Calculated properties

Formula & Space group & Case & Functional & Remark & Result & lab value \\
\hline
HfZrPd6 & P4/mmm & - & MGGAC & doubtful: the average over energy may be far from the value at the Fermi level itself, and can even change the other way & DOS near EF (about ±0.4 eV) 0.679 states/eV per atom & - \\
AgRu₂Al₃In & Amm2, #38 & (001) in-plane biaxial strain of +3.6%, no out-of-plane cell relaxation & r2SCAN+SOC & - & DOS near EF (about ±0.4 eV) 0.403 states/eV per atom & - \\
SrCa₂LaIr & P4/mmm, #123 & neutral Ca vacancy (VCa) (site 2 of 2), calculated in a cell of 30 atoms & HSE06 hybrid DFT & - & DOS near EF (about ±0.4 eV) 0.638 states/eV per atom & - \\
ScFe2Al4 & I4/mmm & neutral Sc vacancy, 28-atom cell & HSE06 hybrid DFT & - & DOS near EF (about ±0.4 eV) 0.328 states/eV per atom; spin polarization near EF -23.49 %; total spin magnetic moment of the cell 18.38 μB; largest local spin magnetic moment μ_spin 2.776 μB & - \\
V2MoCr & Cmmm & - & DFT (PBEsol) & - & DOS near EF (about ±0.4 eV) 0.878 states/eV per atom & - \\
Ta₄W₂TiAl & P4/mmm, #123 & (2,2) superlattice & DFT (PBEsol) & - & DOS near EF (about ±0.4 eV) 0.945 states/eV per atom & - \\
SnTe & P6₃/mmc, #194 & - & r2SCAN-L & - & DOS near EF (about ±0.4 eV) 0.197 states/eV per atom & - \\
MnCoSi & Pnma, #62 & - & optPBE-vdW & - & DOS near EF (about ±0.4 eV) 0.753 states/eV per atom; spin polarization near EF -16.60 %; largest local spin magnetic moment μ_spin 2.691 μB & ordered moment = 2.6 μB (TiNiSi type, for Mn) \\
ZrTaSeTe3 & P3m1 & - & HSE06+D3(BJ) & - & DOS near EF (about ±0.4 eV) 0.338 states/eV per atom & - \\
Nb14MoIn & P4/mmm & - & HSE06 hybrid DFT & - & DOS near EF (about ±0.4 eV) 0.838 states/eV per atom & - \\
Sr₂Co₃O₅ & Immm, #71 & - & OFR2 & - & DOS near EF (about ±0.4 eV) 0.655 states/eV per atom; spin polarization near EF -61.41 %; largest local spin magnetic moment μ_spin 2.219 μB & - \\
Sr₈BaLaZn₂ & I4/mmm, #139 & - & DFT-LDA & - & DOS near EF (about ±0.4 eV) 1.404 states/eV per atom & - \\
Pb₄Zn₂Se₅Te & P3̄m1, #164 & - & r2SCAN meta-GGA & - & DOS near EF (about ±0.4 eV) 0.041 states/eV per atom; elastic modulus C11 64.55 GPa; elastic modulus C12 59.11 GPa; elastic modulus C13 41.83 GPa; elastic modulus C33 91.75 GPa; elastic modulus C44 21.60 GPa & - \\
ZrCu4Ga & F-43m & - & r2SCAN+rVV10 & - & DOS near EF (about ±0.4 eV) 0.552 states/eV per atom & - \\
HfNb₃Si₂C₆ & P3m1, #156 & with the lattice vectors of HfTi₃Si₂C₆ & rMS-RPBEl & - & DOS near EF (about ±0.4 eV) 0.356 states/eV per atom & - \\
NbRh₂Cu & P4/mmm, #123 & - & HISS & - & DOS near EF (about ±0.4 eV) 0.178 states/eV per atom & - \\
Hf₄ZnSn & P4/mmm, #123 & (1,1) superlattice & WC & - & DOS near EF (about ±0.4 eV) 0.663 states/eV per atom & - \\
LaPdIn₄ & P2₁/m, #11 & Ga substituting for In (GaIn) (6-fold site), 1 in every 16 substituted & DFT (PBEsol) & - & DOS near EF (about ±0.4 eV) 0.377 states/eV per atom & - \\
Nb₂W₂C₃ & C2/m, #12 & - & DFT (PBEsol) & - & DOS near EF (about ±0.4 eV) 0.397 states/eV per atom & - \\
VCo₃Si₅ & I4̄m2, #119 & Ni substituting for Co (Ni_Co) (next to 8 Si), 1 in every 12 substituted & r2SCAN meta-GGA & - & DOS near EF (about ±0.4 eV) 0.312 states/eV per atom & - \\
Ti2MoWGe4Si4 & C222 & - & DFT (PBEsol) & - & DOS near EF (about ±0.4 eV) 0.408 states/eV per atom & - \\
Hf₄Cr₂ZnCd & Pmmm, #47 & (1,1) superlattice & DFT-LDA & - & DOS near EF (about ±0.4 eV) 1.048 states/eV per atom & - \\
Y₃ScPt₄Ag₄ & Cm, #8 & under uniaxial strain of +1.2% in the [100] direction & r2SCAN meta-GGA & - & DOS near EF (about ±0.4 eV) 0.452 states/eV per atom; strain energy 0.771 meV per atom; longitudinal stress in uniaxial tension (+) or compression (−) 0.986 GPa & - \\
Ba₄SrGaAl₅ & P6̄m2, #187 & neutral Al vacancy (VAl) (3-fold site), calculated in a cell of 33 atoms & HSE06 hybrid DFT & - & DOS near EF (about ±0.4 eV) 0.537 states/eV per atom & - \\